Computed values

Crystal & Symmetry & Case & Functional & Remark & Result \\
\hline
Y2IrGa & P4/mmm & - & DFT-r2SCAN & - & Drude plasma frequency 4.89 eV; r.m.s. Fermi speed 6.77 ×10⁵ m/s; figure of merit ρ_0λ 14.3 ×10⁻¹⁶ Ω m²; ħω_p,min 4.87 eV; Drude plasma energy (maximum over directions) 4.93 eV; ρλ along the most favorable axis 13.6 ×10⁻¹⁶ Ω m² \\
InAl5N4As2 & R3, rhombohedral & +0.8% (0001) biaxial strain & GW (G0W0 from r²SCAN) & - & calculated minimum direct band gap 2.700 eV \\
PX-phase PbTiO3 & - & Ho replacing Pb & r²SCAN with HSE06 band edges & further charges may be stable & number of unpaired spins in the +1 charge state (4f electrons not counted) 0.00; number of unpaired spins in the 0 charge state (4f electrons not counted) 1 \\
Sr3InGe3 & C2/m, monoclinic & - & DFT-r2SCAN & - & ρλ along the worst axis 169 ×10⁻¹⁶ Ω m² \\
a-GeTeSe (atomic ratio Ge:Te:Se = 50:23:27) & - & - & r²SCAN+rVV10 & a learned potential made the glass; this method failed its lab check; its conductivities tend to be low & thermal conductivity (Allen-Feldman, 300 K) 0.195 W/m·K; thermal diffusivity α at 300 K 0.136 mm²/s \\
RbPbPS4 & Pnma, orthorhombic & - & r²SCAN+rVV10 & - & electron effective mass along [001] 0.39 mₑ; electron effective mass along b 0.86 mₑ \\
Li4Ag4SeS3 & Cm, monoclinic & - & DFT-PBEsol & - & longitudinal acoustic velocity (polycrystalline average) 3.939 km s⁻¹; transverse acoustic velocity v_T in polycrystalline form 1.984 km s⁻¹; θ_D from elastic constants 254.1 K \\
La4Sb3Te & I4/mmm, tetragonal & - & r²SCAN+rVV10 & - & bandwidth of hyperbolic dispersion 0.00 eV; mean ε2 over 800–2500 nm (interband only, no Drude term) 1.7 \\
CaCu3In2 & Cmcm, orthorhombic & - & DFT-r2SCAN & - & number of electrons in occupied 3d states per Cu atom 9.8; DOS-weighted average of E − E_F over occupied Cu 3d states -3.05 eV; number of electrons in occupied 5s states per In atom 1.3; DOS-weighted average of E − E_F over occupied In 5s states -5.80 eV; number of electrons in occupied 5p states per In atom 2.7; DOS-weighted average of E − E_F over occupied In 5p states -2.92 eV \\
NaHBrI & Pm, monoclinic & - & DFT-r2SCAN & - & volume 31.5 Å³ per atom \\
SrZnSbF & P4/nmm, tetragonal & electron carriers & r²SCAN with spin–orbit coupling & The undoped crystal's own electrons and holes change the coefficient by 10 μV/K or more up to 10¹⁹ per cm³ at 300 K, up to 10¹⁹ at 600 K and up to 10²⁰ at 900 K, and the second set's often at heavier doping and lower temperature too. Those values hang on the gap, and on giving electrons and holes the same relaxation time. r2SCAN usually makes a gap too narrow. HSE06 gives these bands a gap of 0.35 eV & (S²σ/τ)_max at T = 300 K 3.8 ×10¹⁰ W/(m K² s); (S²σ/τ)_max at T = 600 K 6.4 ×10¹⁰ W/(m K² s); (S²σ/τ)_max at T = 900 K 8.0 ×10¹⁰ W/(m K² s) \\
Ba7Bi2AsO2 & I4/mmm, tetragonal & - & r²SCAN+rVV10 & - & bare conduction-electron plasma energy E_p 1.85 eV; minimum unscreened plasma energy over polarizations 1.19 eV; position of the lowest plasmon resonance 0.96 eV; width of the transparent window on the high-energy side of the plasmon 0.00 eV; fraction of incident sunlight absorbed by an opaque specimen 70 %; visible light transmission (VLT) through a 10 nm film 49 % \\